First-principles data

With DFT (PBEsol), we obtain for rocksalt lithium chloride a cell volume V of 129.8 Å³ and a number of atoms in the cell of 8. With DFT (r2SCAN), we obtain for TiWSi2 (space group Pmn21) a unit-cell volume (8 atoms) of 115.3 Å³. With DFT (PBEsol), we obtain for Ca2Pd3Ga (space group R-3m) a unit-cell volume (hexagonal axes) of 329.4 Å³ and a number of atoms in the cell of 18. With hybrid DFT (HSE06), we obtain for AlGa3As2Sb2 (space group No. 25) a conventional cell volume of 207.2 Å³, a number of formula units Z of 1 and a volume per atom of 25.90 Å³. Calculations on the Mg-Cd-Hf-Bi compound MgCd3Hf4Bi4 (space group No. 38) with DFT (PBEsol) yield a volume of the conventional unit cell of 574.7 Å³ and a number of formula units Z of 2. Calculations on RuCoWZr3Si3 (space group No. 6) with DFT (PBEsol) yield a conventional cell volume (9 atoms) of 140.6 Å³. With DFT (r2SCAN), we obtain for PoSe3 (space group No. 229) a unit cell volume of 207.5 Å³ and a number of formula units Z of 2. With DFT (r2SCAN), we obtain for tin selenohypodiphosphate (space group No. 14) (remark: it relaxed far from the starting structure) a cell volume of 540.0 Å³, a number of formula units Z of 2 and a volume per atom of 27.00 Å³. Calculations on vacancy-ordered double perovskite rubidium hexabromostannate (space group No. 225) with DFT (PBE) yield a unit-cell volume of 1331 Å³ and a number of atoms in the cell of 36. With SCAN, we obtain for the Hf-V-Os compound Hf2V3Os (space group No. 166) a cell volume V (hexagonal axes, Z = 3) of 284.4 Å³ and a volume per atom of 15.80 Å³. With DFT (PBEsol), we obtain for HfW2SiC4 (space group P3m1) a volume of the unit cell of 102.8 Å³ and a number of atoms in the cell of 8. With r²SCAN+rVV10, we obtain for Rb2LiCmBr6 (space group Fm-3m) a cell volume V (40 atoms) of 1318 Å³ and a volume per atom of 32.96 Å³. Calculations on B5N4Sb (space group No. 44) with hybrid DFT (HSE06) yield a unit cell volume of 158.7 Å³, a number of formula units Z of 2 and a volume per atom of 7.933 Å³. With DFT (PBEsol), we obtain for silver mercury indium selenide (AgHg2InSe4) (space group No. 8) a cell volume V of 447.8 Å³ and a number of formula units Z of 2. Calculations on BaB2O3F2 (space group No. 157) with DFT (r2SCAN) yield a volume of the unit cell of 87.12 Å³ and a number of atoms in the cell of 8. With HSEsol, we obtain for RbAuTe (space group P63/mmc) a cell volume of 196.4 Å³ and a number of atoms in the cell of 6.